Simulation summary

Task: estimate the LDA+U+SOC result for TiMnO4 (space group P2/c) (remark: not the ground state).
Answer: magnetic moment per formula unit 3.00 μB

Q: What does r2SCAN give for NaCuMn2Se3 (space group Cmcm)?
A: The magnetic moment is 0.00 μB per formula unit.

Task: estimate the PBE result for CsAlGe2Te6 (space group P1).
Answer: total spin moment per formula unit 0.00 μB

Task: estimate the PBE result for V3Mn3C (space group Fd-3m).
Answer: total magnetic moment 2.1 μB per formula unit

Q: What does r²SCAN+U give for Ca2MnFeO5 (space group Pnma)?
A: The net magnetisation is 0.00 μB per formula unit.

Q: What does r²SCAN+rVV10 give for HgAlSiSb3 (space group Pm)?
A: The magnetic moment per formula unit is 0.00 μB.

Task: estimate the r2SCAN result for ReRuOsB6 (space group Ama2).
Answer: net magnetisation per formula unit 0.00 μ_B

Task: estimate the r2SCAN result for MgSnO2(OH)2 (space group C2/m).
Answer: total magnetic moment per formula unit 0.00 μB

Task: estimate the r²SCAN+U result for AlVO4 (space group P3121).
Answer: magnetic moment per formula unit 0.00 μB

Task: estimate the r²SCAN+U result for NiPd4O5 (space group P42/m).
Answer: magnetic moment 0.00 μB per formula unit

Task: estimate the PBEsol result for Ca2InGa (space group Fm-3m).
Answer: net magnetisation per formula unit 0.00 μ_B

Task: estimate the PBE result for V5CAs3 (space group P63/mcm).
Answer: total spin moment per formula unit 0.00 μB

Q: What does r2SCAN give for Pt6Si2As (space group I4/mmm)?
A: The magnetic moment is 0.00 μB per formula unit.

Task: estimate the WC result for CrRu2Sn (space group R-3m).
Answer: magnetic moment 0.00 μB/formula unit

Task: estimate the HSE06 result for Mg3MoO6 (space group R3).
Answer: net magnetisation per formula unit 0.00 μ_B

Task: estimate the r²SCAN+rVV10 result for C11H16Cl3N3OV (space group P21).
Answer: net magnetic moment 1.00 μB per formula unit

Q: What does PBE give for Ni3Fe (space group R-3m)?
A: The net magnetisation per formula unit is 4.57 μ_B.

Q: What does r²SCAN+U give for CrPa(PO4)2 (space group C2/m)?
A: The net moment per formula unit is 5.00 μB.

Task: estimate the PBE result for MnFe3Co4B4 (space group Amm2) (remark: another spin order may be lower).
Answer: magnetic moment per formula unit 9.93 μB

Q: What does optB88-vdW give for Co2Ru4Ge2Si (space group Amm2) (remark: another spin order may be lower)?
A: The net magnetisation per formula unit is 4.28 μ_B.

Task: estimate the PBEsol result for Fe2SbTe (space group P-6m2) (remark: other calculations of this phase find no net moment).
Answer: net magnetic moment 2.31 μB per formula unit

Q: What does r²SCAN+rVV10 give for barium sulphate (BaSO4) (space group P4/nmm)?
A: The total spin moment is 0.00 μB per formula unit.

Task: estimate the PBE result for Mn3Pd5Sn2 (space group R-3m).
Answer: magnetic moment 12.79 μB/formula unit

Q: What does r2SCAN give for NbRhSi (space group Pnma)?
A: The net moment is 0.00 μB/formula unit.